First-principles data

Calculations on ScMg2Au6 [C2/c] with r2SCAN yield an E above hull of 59 meV/atom, a cohesive energy of the solid of 3.66 eV per atom, a DOS at E_F of 0.36 per eV per atom, a bare Sommerfeld coefficient of 7.65 mJ/(mol K²), a theoretical density of 13.15 g cm⁻³ and a heat of formation with spin-orbit effects included of -0.561 eV per atom.
Calculations on hexagonal Y-Ru-Cd compound Y10RuCd3 [#194] with r2SCAN yield an E above hull of 0.0 meV/atom, a cohesive energy of the solid of 3.91 eV per atom, a DOS at E_F of 0.70 per eV per atom, a bare Sommerfeld coefficient of 23.2 mJ/(mol K²) and a theoretical density of 5.55 g cm⁻³.
With r2SCAN, we obtain for Heusler Ni2HfSn an E above hull of 71 meV/atom, a cohesive energy of the solid of 5.21 eV per atom, a DOS at E_F of 0.47 per eV per atom, a bare Sommerfeld coefficient of 4.44 mJ/(mol K²), a theoretical density of 11.4 g cm⁻³ and a heat of formation with spin-orbit effects included of -0.474 eV per atom. Experiment gives it a Sommerfeld coefficient of 6.36 mJ/(mol K²) (Heusler) and a density of 11.35 g/cm³ (AlCu2Mn type, powder, X-ray density).
With r2SCAN, we obtain for tetragonal ordered HfIn0.5Al0.5 [#123] an E above hull of 67 meV/atom, a cohesive energy of the solid of 4.98 eV per atom, a DOS at E_F of 0.60 per eV per atom, a bare Sommerfeld coefficient of 2.84 mJ/(mol K²), a theoretical density of 10.35 g cm⁻³ and a heat of formation with spin-orbit effects included of -0.300 eV per atom.
With r2SCAN, we obtain for trigonal Ba3CaIr2O9 (barium calcium iridium oxide) [#164] an E above hull of 2 meV/atom, a cohesive energy of the solid of 5.40 eV per atom, a DOS at E_F of 0.16 per eV per atom, a bare Sommerfeld coefficient of 5.7 mJ/(mol K²), a theoretical density of 7.73 g cm⁻³ and a heat of formation with spin-orbit effects included of -2.217 eV per atom.
Calculations on Cs2PuCl4 [I4/mmm] with r2SCAN+rVV10 yield an E above hull of 43 meV/atom, a cohesive energy of the solid of 3.80 eV per atom, a DOS at E_F of 0.08 per eV per atom, a bare Sommerfeld coefficient of 1.33 mJ/(mol K²), a theoretical density of 4.13 g cm⁻³ and a heat of formation with spin-orbit effects included of -2.247 eV per atom.
With r2SCAN, we obtain for trigonal MgIrZnSi (magnesium iridium zinc silicide) [#164] an E above hull of 22 meV/atom, a cohesive energy of the solid of 4.29 eV per atom, a DOS at E_F of 0.16 per eV per atom, a bare Sommerfeld coefficient of 1.52 mJ/(mol K²), a theoretical density of 8.26 g cm⁻³ and a heat of formation with spin-orbit effects included of -0.535 eV per atom.
Calculations on cubic Y-Cu-Ga compound Y12Cu6Ga [#204] with r2SCAN yield an E above hull of 23 meV/atom, a cohesive energy of the solid of 4.20 eV per atom, a DOS at E_F of 0.44 per eV per atom, a bare Sommerfeld coefficient of 19.8 mJ/(mol K²) and a theoretical density of 5.31 g cm⁻³.
Calculations on orthorhombic Pd6Ag5Te (palladium silver telluride) [#71] with r2SCAN yield an E above hull of 0.0 meV/atom, a cohesive energy of the solid of 3.58 eV per atom, a DOS at E_F of 0.29 per eV per atom, a bare Sommerfeld coefficient of 8.3 mJ/(mol K²), a theoretical density of 10.94 g cm⁻³ and a heat of formation with spin-orbit effects included of -0.140 eV per atom.
With r2SCAN, we obtain for Y4Rh4Ge3 [C2/c] an E above hull of 0.0 meV/atom, a cohesive energy of the solid of 5.56 eV per atom, a DOS at E_F of 0.42 per eV per atom, a bare Sommerfeld coefficient of 10.9 mJ/(mol K²) and a theoretical density of 7.72 g cm⁻³.
Calculations on shandite-type Ni3Tl2S2 with r2SCAN yield an E above hull of 0.0 meV/atom, a cohesive energy of the solid of 3.77 eV per atom, a DOS at E_F of 0.55 per eV per atom, a bare Sommerfeld coefficient of 9.03 mJ/(mol K²), a theoretical density of 8.93 g cm⁻³ and a heat of formation with spin-orbit effects included of -0.337 eV per atom.
With r2SCAN, we obtain for Mg2VPt9 [P4/mmm] an E above hull of 0.0 meV/atom, a cohesive energy of the solid of 5.55 eV per atom, a DOS at E_F of 0.84 per eV per atom, a bare Sommerfeld coefficient of 23.9 mJ/(mol K²), a theoretical density of 17.15 g cm⁻³ and a heat of formation with spin-orbit effects included of -0.594 eV per atom.
Calculations on trigonal Sr-Au-Zn-In compound SrAu2Zn2In [#164] with r2SCAN yield an E above hull of 47 meV/atom, a cohesive energy of the solid of 2.81 eV per atom, a DOS at E_F of 0.34 per eV per atom, a bare Sommerfeld coefficient of 4.80 mJ/(mol K²), a theoretical density of 9.31 g cm⁻³ and a heat of formation with spin-orbit effects included of -0.484 eV per atom.
With r2SCAN, we obtain for HfFe4Pd [F-43m] an E above hull of 110 meV/atom, a cohesive energy of the solid of 5.03 eV per atom, a DOS at E_F of 0.87 per eV per atom, a bare Sommerfeld coefficient of 12.24 mJ/(mol K²), a theoretical density of 10.29 g cm⁻³ and a heat of formation with spin-orbit effects included of -0.176 eV per atom.
Calculations on rhombohedral Cu2Cr3TiS8 (copper chromium titanium sulfide) [#166] with r2SCAN yield an E above hull of 2 meV/atom, a cohesive energy of the solid of 4.35 eV per atom, a DOS at E_F of 0.36 per eV per atom, a bare Sommerfeld coefficient of 12.0 mJ/(mol K²) and a theoretical density of 4.04 g cm⁻³.
With r2SCAN, we obtain for Ca4Mg2Zn3 [C2/m] an E above hull of 102 meV/atom, a cohesive energy of the solid of 1.91 eV per atom, a DOS at E_F of 0.70 per eV per atom, a bare Sommerfeld coefficient of 14.85 mJ/(mol K²) and a theoretical density of 2.76 g cm⁻³.
With r2SCAN, we obtain for Ba2Sr3Ga5Sn [P-6m2] an E above hull of 36 meV/atom, a cohesive energy of the solid of 3.04 eV per atom, a DOS at E_F of 0.20 per eV per atom, a bare Sommerfeld coefficient of 5.2 mJ/(mol K²), a theoretical density of 5.25 g cm⁻³ and a heat of formation with spin-orbit effects included of -0.597 eV per atom.
With r2SCAN, we obtain for AuP3 [Pmmn] an E above hull of 99 meV/atom, a cohesive energy of the solid of 3.40 eV per atom, a DOS at E_F of 0.21 per eV per atom, a bare Sommerfeld coefficient of 1.96 mJ/(mol K²), a theoretical density of 6.21 g cm⁻³ and a heat of formation with spin-orbit effects included of -0.021 eV per atom.
Calculations on tetragonal Ti-Fe-Pt compound Ti2FePt9 [#123] with r2SCAN yield an E above hull of 0.0 meV/atom, a cohesive energy of the solid of 6.16 eV per atom, a DOS at E_F of 0.39 per eV per atom, a bare Sommerfeld coefficient of 11.0 mJ/(mol K²), a theoretical density of 17.69 g cm⁻³ and a heat of formation with spin-orbit effects included of -0.711 eV per atom.
Calculations on tetragonal BiZrSi2O8 [#119] with r2SCAN yield an E above hull of 101 meV/atom, a cohesive energy of the solid of 6.00 eV per atom, a DOS at E_F of 0.21 per eV per atom, a bare Sommerfeld coefficient of 5.8 mJ/(mol K²), a theoretical density of 5.76 g cm⁻³ and a heat of formation with spin-orbit effects included of -2.616 eV per atom.
Calculations on rhombohedral Y-Rh-Cu compound Y4Rh2Cu [#166] with r2SCAN yield an E above hull of 50 meV/atom, a cohesive energy of the solid of 5.04 eV per atom, a DOS at E_F of 0.68 per eV per atom, a bare Sommerfeld coefficient of 11.27 mJ/(mol K²) and a theoretical density of 6.52 g cm⁻³.
Calculations on orthorhombic Zr3PdPt2ZnGa2 [#38] with r2SCAN yield an E above hull of 0.0 meV/atom, a cohesive energy of the solid of 5.35 eV per atom, a DOS at E_F of 0.32 per eV per atom, a bare Sommerfeld coefficient of 6.84 mJ/(mol K²), a theoretical density of 10.32 g cm⁻³ and a heat of formation with spin-orbit effects included of -0.940 eV per atom.
With r2SCAN, we obtain for trigonal AcPtGeO6 [#149] an E above hull of 59 meV/atom, a cohesive energy of the solid of 5.25 eV per atom, a DOS at E_F of 0.25 per eV per atom, a bare Sommerfeld coefficient of 5.22 mJ/(mol K²), a theoretical density of 7.95 g cm⁻³ and a heat of formation with spin-orbit effects included of -1.915 eV per atom.
With r2SCAN, we obtain for Ba2Zn4In3Sn [P-4m2] an E above hull of 58 meV/atom, a cohesive energy of the solid of 2.44 eV per atom, a DOS at E_F of 0.43 per eV per atom, a bare Sommerfeld coefficient of 10.1 mJ/(mol K²), a theoretical density of 6.50 g cm⁻³ and a heat of formation with spin-orbit effects included of -0.403 eV per atom.
With r2SCAN, we obtain for monoclinic Ba-Au-Ga compound BaAu2Ga5 [#12] an E above hull of 51 meV/atom, a cohesive energy of the solid of 3.29 eV per atom, a DOS at E_F of 0.28 per eV per atom, a bare Sommerfeld coefficient of 5.36 mJ/(mol K²), a theoretical density of 8.76 g cm⁻³ and a heat of formation with spin-orbit effects included of -0.418 eV per atom.
Calculations on tetragonal Fe-Ni-Rh compound Fe4NiRh3 [#139] with r2SCAN yield an E above hull of 63 meV/atom, a cohesive energy of the solid of 5.10 eV per atom, a DOS at E_F of 0.71 per eV per atom, a bare Sommerfeld coefficient of 13.36 mJ/(mol K²) and a theoretical density of 9.44 g cm⁻³.
Calculations on orthorhombic La-Pd-Al compound La2Pd5Al3 [#72] with r2SCAN yield an E above hull of 46 meV/atom, a cohesive energy of the solid of 4.78 eV per atom, a DOS at E_F of 0.53 per eV per atom, a bare Sommerfeld coefficient of 12.6 mJ/(mol K²) and a theoretical density of 7.60 g cm⁻³.
With r2SCAN, we obtain for tetragonal Zn-Al-Sn compound ZnAlSn [#129] an E above hull of 139 meV/atom, a cohesive energy of the solid of 2.64 eV per atom, a DOS at E_F of 0.39 per eV per atom, a bare Sommerfeld coefficient of 2.73 mJ/(mol K²), a theoretical density of 6.01 g cm⁻³ and a heat of formation with spin-orbit effects included of 0.141 eV per atom.
With r2SCAN, we obtain for La6PdAu [I4/mmm] an E above hull of 82 meV/atom, a cohesive energy of the solid of 4.27 eV per atom, a DOS at E_F of 1.15 per eV per atom, a bare Sommerfeld coefficient of 21.68 mJ/(mol K²), a theoretical density of 7.79 g cm⁻³ and a heat of formation with spin-orbit effects included of -0.381 eV per atom.
With r2SCAN, we obtain for orthorhombic Lu-Cd compound LuCd3 [#63] an E above hull of 0.0 meV/atom, a cohesive energy of the solid of 2.14 eV per atom, a DOS at E_F of 0.38 per eV per atom, a bare Sommerfeld coefficient of 3.56 mJ/(mol K²) and a theoretical density of 9.47 g cm⁻³.
Calculations on orthorhombic Sr3Mg4Si4 (strontium magnesium silicide) [#71] with r2SCAN yield an E above hull of 17 meV/atom, a cohesive energy of the solid of 3.23 eV per atom, a DOS at E_F of 0.08 per eV per atom, a bare Sommerfeld coefficient of 2.2 mJ/(mol K²) and a theoretical density of 3.00 g cm⁻³.
Calculations on monoclinic Hf-Zr-Bi compound Hf3Zr2Bi2 [#12] with r2SCAN yield an E above hull of 75 meV/atom, a cohesive energy of the solid of 5.22 eV per atom, a DOS at E_F of 0.67 per eV per atom, a bare Sommerfeld coefficient of 11.13 mJ/(mol K²), a theoretical density of 11.42 g cm⁻³ and a heat of formation with spin-orbit effects included of -0.191 eV per atom.